Computed values

At the r2SCAN+rVV10 level, the (1-11) facet of C20H24N2O14Rb2 (space group P-1, triclinic) (top layer H (out of HO2), then half a layer of H, HO, HO, 2 O (out of HO2) and H) shows a displacement of surface hydrogen atoms away from the middle of the slab of 0.20 Å.